| compound | space group | case | method | remark | result |
|---|---|---|---|---|---|
| HfSiO4 | I41/amd | Al on Si's site next to Y on Hf's site | hybrid DFT (HSE06) | the host may rearrange around Al_Si–Y_Hf(+1) | metastable (+/0) thermodynamic transition level above the valence band edge 0.50 eV; metastable (+/0) thermodynamic transition level below the conduction band edge 6.74 eV |
| wurtzite aluminium nitride | - | complex formed by a substitutional Ge impurity at the Al site and a substitutional S impurity at the N site | hybrid DFT (HSE06) | - | metastable (2+/+) thermodynamic transition level above the valence band edge 3.90 eV; metastable (2+/+) thermodynamic transition level below the conduction band edge 1.69 eV; metastable (+/0) thermodynamic transition level above the valence band edge 3.86 eV; metastable (+/0) thermodynamic transition level below the conduction band edge 1.74 eV |